Q: What does PET-OMat-S (machine-learned potential) give for Pt5Ti2Al7 in Cmmm?
A: The unit-cell volume is 419.9 Å³ and the number of formula units Z is 2.

Q: What does PET-OMat-S (machine-learned potential) give for In4NPSb2 in I-4, #82?
A: The unit cell volume is 439.4 Å³ and the number of atoms in the cell is 16.